Simulation summary

formula	symmetry	system	functional	remark	result
tetragonal strontium hafnium oxide	I4/mcm	Cl substituting for O (ClO), site 4a at 0 0 0.25	HSE06	The perfect crystal gains by a distortion that a defect or a carrier set off in another calculation, so it is probably unstable at 0 K, and these numbers are for the undistorted form	(+/0) donor level above the valence band 5.72 eV; (+/0) donor level below the conduction band 0.00 eV
HfZn5	Cmmm	-	r2SCAN	-	E_form -0.14 eV atom⁻¹
Cu2InBTe4	I-4	-	PBEsol	-	directionally averaged hole effective mass (harmonic mean) 0.154 m_e; shear modulus (VRH average) 27.62 GPa; E_VRH 72.16 GPa; C11 86.83 GPa; C12 47.86 GPa; C13 50.59 GPa
Cu2SnSe2S	Cmc2_1	positive charge carriers (holes)	r2SCAN + spin-orbit coupling	The undoped crystal's own electrons and holes change the coefficient by 10 μV/K or more up to 10¹⁹ per cm³ at 300 K, up to 10²⁰ at 600 K and up to 10²⁰ at 900 K, and the second set's often at heavier doping and lower temperature too. Those values, of which some even have their sign reversed, hang on the gap, and on giving electrons and holes the same relaxation time. r2SCAN usually makes a gap too narrow. HSE06 gives these bands a gap of 0.43 eV	Seebeck coefficient (1e+18 cm⁻³ doping, 900 K) -68 μV/K; Seebeck coefficient (1e+19 cm⁻³ doping, 900 K) -54 μV/K; Seebeck coefficient (1e+20 cm⁻³ doping, 900 K) 83 μV/K; Seebeck coefficient (1e+21 cm⁻³ doping, 900 K) 160 μV/K
tetragonal ZnSnAs2 (100) on top of cubic InAs (100), coincidence cell 3	-	-	r2SCAN+rVV10 with dielectric-dependent hybrid r2SCAN band edges	not checked against measurements	hole barrier from ZnSnAs2 into InAs 0.17 eV; electron barrier from InAs into ZnSnAs2 0.51 eV
AgZnGa6	C2/m	-	r2SCAN	-	imaginary dielectric function ε_2 (interband only) at 3 eV 10; imaginary dielectric function ε_2 (interband only) at 5 eV 2.9
Ba2HfMoO6	I4/mmm	-	r2SCAN+U	-	phonon cut-off frequency ν_max 805 1/cm; DOS-weighted average phonon frequency ω_av 294 1/cm; Debye temperature from the mean phonon frequency 564 K; largest phonon DOS gap 51 1/cm; E_ZPE 54.7 meV atom⁻¹; gravimetric heat capacity at constant volume (298 K) 0.318 J g⁻¹ K⁻¹
In4GeS4	Pa-3	-	r2SCAN	-	r2SCAN E_g w/o SOC 1.62 eV
RbTl2Ni2F7	I4/mmm	-	r2SCAN+U	-	E_form -2.33 eV atom⁻¹
Hf4Co2AsP	Pm	-	r2SCAN	-	ρλ product along the least favorable axis 24.4 ×10⁻¹⁶ Ω m²
Co9Ge4B2	I-42m	-	r2SCAN	metallic, and in good metals electrons carry most of the heat	K/μ 2.20; compressional wave velocity 6.17 km s⁻¹; S-wave velocity V_S 3.28 km s⁻¹; mean sound speed 3.66 km s⁻¹; characteristic Debye temperature Θ 495 K; minimum lattice thermal conductivity 1.5 W/m-K
skutterudite NiSb3	-	(211) surface plane, terminated by a half layer of Sb over Ni2Sb4, Sb, 2 Sb and Ni2Sb2	r2SCAN	-	electron work function 4.53 eV
FeNiPt4	Cmmm	-	r2SCAN	-	E_form -0.26 eV atom⁻¹
La4Ga2O9	P2_1/c	-	r2SCAN	-	position of the strongest infrared absorption band 282 1/cm; intensity of the strongest infrared line 1389 km/mol; ΣI_IR 11562 km/mol; highest polar LO phonon frequency 772 1/cm
Sr2MnZrS5	Cmc2_1	-	r2SCAN	-	Mn-site V_zz 5.75 ×10²¹ V/m²; asymmetry parameter η of the Mn EFG tensor 0.57; unsigned quadrupole coupling constant (QCC) of Mn 45.9 MHz; position of the highest-frequency peak in the manganese NQR spectrum 13.0 MHz; Zr-site V_zz -6.86 ×10²¹ V/m²; asymmetry parameter η of the Zr EFG tensor 0.45
MgCu5	Cmmm	-	r2SCAN	-	reflectance trough wavelength 410 nm; dip reflectivity R_dip 44 %
RbK2VF5	Immm	-	r2SCAN+U	-	V–F nearest-neighbor distance 2.05 Å; K–F nearest-neighbor distance 2.59 Å; Rb–F nearest-neighbor distance 3.04 Å
melt-quenched amorphous In9As34Se57 (at.%)	-	-	r2SCAN+rVV10	a learned potential made the glass; this method failed its lab check; its conductivities tend to be low	Allen-Feldman thermal conductivity at 600 K 0.158 W/m-K
TiVGe	I4/mmm	neutral Ge vacancy (Vac(Ge)), 30-atom cell	LDA	-	density of states N(E) averaged over approximately E_F ± 0.4 eV 0.761 states/eV per atom
Mg3Al2N4	C2/c	conduction electrons	HSE06 + spin-orbit coupling	-	Seebeck coefficient (1e+18 cm⁻³ doping, 300 K) -336 μV/K; Seebeck coefficient (1e+19 cm⁻³ doping, 300 K) -153 μV/K; Seebeck coefficient (1e+20 cm⁻³ doping, 300 K) -42 μV/K
Sc3SbSe6	C2/m	-	HSE06	-	calculated energy band gap 2.06 eV
FeBrCl2	Imma	-	r2SCAN+U+rVV10	-	m_e* 7.80 m_e
Ba2ZnGa3Al4	P-4m2	-	r2SCAN	-	plasma energy ħω_p 3.62 eV; √⟨v_F²⟩ 6.78 ×10⁵ m/s; bulk resistivity × electron mean free path 28.1 ×10⁻¹⁶ Ω m²; ħω_p,min 1.74 eV; maximum Drude plasma frequency 4.26 eV; ρ_0λ along the best axis 21.3 ×10⁻¹⁶ Ω m²
ZrPd5Zn4	P4/mmm	-	r2SCAN	-	density of electronic states at ε_F 0.37 per eV per atom